r2SCAN meta-GGA predicts that L10 FePd (100) (terminated by a half-occupied layer of Fe, with Pd beneath) has an outer atoms move out from slab middle (Fe) of -0.24 Å.
r2SCAN meta-GGA gives Rb₃TcH₈ (I4̄2m, #121) a bulk modulus of 24 GPa.
r2SCAN meta-GGA predicts that ZrTi2InC (P4/mmm) (remark: metallic, and in good metals electrons carry most of the heat) has a bulk over shear modulus of 1.69, a longitudinal sound speed of 6.44 km/s, a transverse sound speed of 3.70 km/s, a mean sound speed of 4.11 km/s, a Debye temperature of 480 K and a minimum lattice thermal conductivity of 1.2 W/(m K).
PBEsol+DMFT gives CoAu₂Sn₄ (C2/m, #12) a largest lasting moment of a d shell in the paramagnet of 0.208 μB, a largest instantaneous moment of a d shell of 1.361 μB and a mass enhancement of the quasiparticles of 1.197.
r²SCAN+rVV10 gives P21/m HfTe3(001) on P-3m1 HfS2(0001) a shortest distance across of 3.57 Å and an interface dipole of -0.27 eV.
r2SCAN meta-GGA gives HfBe₂ (P6/mmm, #191) a nearest neighbours (Be–Be) of 2.18 Å and a nearest neighbours (Hf–Be) of 2.70 Å.
r²SCAN+rVV10 predicts that K2Ag2ThS4 (C2/m) has an energy above hull of 0.0 meV/atom, a cohesive energy of 4.35 eV/atom, a density of 4.89 g/cm³ and a formation energy with spin-orbit coupling of -1.370 eV/atom.
r²SCAN+rVV10 predicts that amorphous 88TiO₂-12MgO (mol%) (remark: a learned potential made the glass) has an electronic dielectric constant of 5.41 and a static dielectric constant of 29.0.